| Formula | Space group | Functional | Remark | Result |
|---|---|---|---|---|
| NbNiGe | No. 216 | r2SCAN | - | cell volume V (Z = 4) 186.6 Å³ |
| FePt | No. 51 | PET-OMat-S (machine-learned potential) | - | cell volume V 51.72 Å³; number of formula units Z 2 |
| K3Sm(PO4)2 | P21/m | r2SCAN0 | - | cell volume V 390.9 Å³; number of formula units Z 2 |
| K2Sr2Si2O7 | No. 162 | r2SCAN | - | cell volume V (Z = 1) 193.2 Å³ |
| NiMnSb | No. 119 | PBEsol | not the ground state | cell volume V (Z = 2) 99.17 Å³; volume per atom 16.53 Å³ |
| SrAu2GaSn | No. 44 | HSE03 | - | cell volume V 233.8 Å³; number of atoms in the cell 10; volume per atom 23.38 Å³ |
| K3B6O10Br | No. 160 | PBE+D3 | - | cell volume V (hexagonal axes, 60 atoms) 792.6 Å³ |
| Ti2N | P-3m1 | r2SCAN | - | cell volume V (3 atoms) 37.03 Å³ |